Computed values

orthorhombic ZnGeN2
functional: HSE06
cell volume (16 atoms): 181.8 Å³

Mo3Ru2Ni (P-6m2)
functional: r2SCAN+rVV10
conventional cell volume (6 atoms): 83.93 Å³
volume per atom: 13.99 Å³

BaSrMgP2 (Cmc21)
functional: r2SCAN+rVV10
conventional cell volume (Z = 4): 565.4 Å³

Ni3Ag3Sn2 (P4mm)
functional: PBEsol
cell volume: 121.8 Å³
number of formula units Z: 1

RhPt2 (I4/mmm)
functional: r2SCAN
unit cell volume: 88.90 Å³
number of atoms in the cell: 6

Ti2Au2Cu2InAl (P-4m2)
functional: rVV10
unit cell volume: 132.2 Å³
number of formula units Z: 1

SrBi2O4 (C2/m)
functional: r2SCAN+rVV10
volume of the unit cell: 497.3 Å³
number of formula units Z: 4
volume per atom: 17.76 Å³

Au2CuIn (P3m1)
functional: LDA
volume of the unit cell: 66.40 Å³
number of formula units Z: 1
volume per atom: 16.60 Å³

TiW2NbO8 (Pmmm)
functional: PBE
cell volume V: 136.1 Å³
number of formula units Z: 1

FrNaTe (P4/nmm)
functional: r2SCAN+rVV10
unit cell volume (Z = 2): 243.8 Å³

NbTiMo4 (Cmmm)
functional: r2SCAN
unit cell volume: 192.0 Å³
number of atoms in the cell: 12

PdNi3GeSi3 (Pm)
functional: PBEsol
unit cell volume (Z = 1): 102.8 Å³

AgHg3SbO6 (R-3c)
functional: PBEsol
volume of the unit cell (hexagonal axes): 1003 Å³
number of atoms in the cell: 66

FeB-type ZrGe
functional: r2SCAN
unit cell volume (8 atoms): 150.5 Å³

Nb6Si3S3TeSe2 (P31m)
functional: r2SCAN+D3(BJ)
unit cell volume (15 atoms): 299.8 Å³

rock-salt DyP
functional: r2SCAN
unit cell volume (Z = 4): 181.8 Å³
volume per atom: 22.72 Å³

Sr3Cu2Fe2O5Se2 (I4/mmm)
functional: PBEsol
unit cell volume: 403.2 Å³
number of formula units Z: 2
volume per atom: 14.40 Å³

Ti2N2O (Cmc21)
functional: SevenNet-0 (machine-learned potential)
cell volume V (20 atoms): 329.8 Å³

Rh4Al9In3 (P1)
functional: PET-OMat-S (machine-learned potential)
unit cell volume (16 atoms): 277.8 Å³

La2Bi (I4/mmm)
functional: PBEsol
unit cell volume: 392.4 Å³
number of atoms in the cell: 12

Hf4S7Se (P3m1)
functional: SevenNet-l3i5+D3(BJ) (machine-learned potential)
cell volume V: 266.4 Å³
number of atoms in the cell: 12
volume per atom: 22.20 Å³

Pd7GeSb2 (I4/mmm)
functional: r2SCAN
unit cell volume (20 atoms): 348.2 Å³
volume per atom: 17.41 Å³

wurtzite BP (P63mc)
functional: GFN1-xTB (tight binding)
unit-cell volume (Z = 2): 47.93 Å³

As2STe2 (R-3m)
functional: r2SCAN+rVV10
unit cell volume (hexagonal axes, 15 atoms): 385.3 Å³

MnCu4In (P63mc)
functional: PBE
unit cell volume (Z = 2): 170.6 Å³

Zr3Au3Cu2 (P-62m)
functional: HSE06
volume of the conventional unit cell (8 atoms): 144.4 Å³

TiTaMn (Imma)
functional: r2SCAN
cell volume: 192.7 Å³
number of atoms in the cell: 12

SrCuPdF6 (C2)
functional: r2SCAN+U
unit-cell volume: 269.8 Å³
number of atoms in the cell: 18

ZnPbSn2Te4 (P2/m)
functional: PET-OMAD-S (machine-learned potential)
unit cell volume: 235.5 Å³
number of formula units Z: 1

Cu3Ag (P-6m2)
functional: HISS
unit cell volume (Z = 1): 54.73 Å³

Sn4As3Se (I4/mmm)
functional: PBEsol
volume of the unit cell: 383.2 Å³
number of atoms in the cell: 16

LiCdSI (R3m)
functional: r2SCAN+rVV10
cell volume (hexagonal axes): 330.5 Å³
number of formula units Z: 3